First-principles data

r²SCAN with HSE06 band edges gives a lanthanum-for-strontium substitution in orthorhombic ScCuSrS$_{3}$ [Cmcm] (Δμ at the growth limit of lowest defect ΔH$_{f}$) a formation energy with Fermi level in mid gap of 0.05 eV.